[r2SCAN+rVV10] rhombohedral NaLaIn2Br6 (R3): energy above the convex hull = 68 meV atom⁻¹, E_coh = 3.46 eV per atom, mass density = 4.10 g cm⁻³
[r2SCAN+U] cubic Tl2NiPdCl6 (Fm-3m): energy above the convex hull = 59 meV atom⁻¹, mass density = 5.54 g cm⁻³, formation energy per atom including spin-orbit coupling = -0.910 eV per atom
[r2SCAN+rVV10] Y3Au3Bi4 (I-43d): energy above the convex hull = 0.0 meV atom⁻¹, E_coh = 4.23 eV per atom, mass density = 11.05 g cm⁻³, formation energy per atom including spin-orbit coupling = -0.741 eV per atom
[r2SCAN+U] CaSc2VO6 (P1): energy above the convex hull = 94 meV atom⁻¹, mass density = 3.91 g cm⁻³
[r2SCAN meta-GGA] monoclinic Ge2OF5 (C2/m): energy above the convex hull = 0.0 meV atom⁻¹, E_coh = 4.23 eV per atom, mass density = 4.67 g cm⁻³
[r2SCAN meta-GGA] orthorhombic ScVCo2Sb2 (Pmn21): energy above the convex hull = 0.0 meV atom⁻¹, E_coh = 4.39 eV per atom, mass density = 7.40 g cm⁻³, formation energy per atom including spin-orbit coupling = -0.518 eV per atom
[r2SCAN+rVV10] monoclinic RbK2InI4 (P2/m): energy above the convex hull = 24 meV atom⁻¹, E_coh = 2.77 eV per atom, mass density = 3.71 g cm⁻³, formation energy per atom including spin-orbit coupling = -1.366 eV per atom
[r2SCAN meta-GGA] rhombohedral LiBiS2 (R-3m): energy above the convex hull = 0.0 meV atom⁻¹, E_coh = 3.29 eV per atom, mass density = 5.40 g cm⁻³, formation energy per atom including spin-orbit coupling = -0.759 eV per atom
[r2SCAN+rVV10] Ca2MgBi2 (Cmc21): energy above the convex hull = 0.0 meV atom⁻¹, E_coh = 3.17 eV per atom, mass density = 5.60 g cm⁻³, formation energy per atom including spin-orbit coupling = -0.873 eV per atom
[r2SCAN meta-GGA] Ce2CuIn8 (P4/mmm) (remark: One compound that might be among its lowest competing phases, Ce5Cu2In19 (structure by analogy, space group P4/mmm, with 26 atoms in its primitive cell), went uncalculated, so the energy above the hull may be too low): energy above the convex hull = 2 meV atom⁻¹
[r2SCAN+U+rVV10] monoclinic LiMn5Cl12 (C2/m): energy above the convex hull = 9 meV atom⁻¹, mass density = 2.92 g cm⁻³
[r2SCAN+U] rhombohedral BiScCr2O6 (R3): energy above the convex hull = 71 meV atom⁻¹, mass density = 6.69 g cm⁻³, formation energy per atom including spin-orbit coupling = -2.398 eV per atom
[r2SCAN+U] Ca2FeSbO6 (P21/c): energy above the convex hull = 0.0 meV atom⁻¹, mass density = 5.03 g cm⁻³, formation energy per atom including spin-orbit coupling = -2.468 eV per atom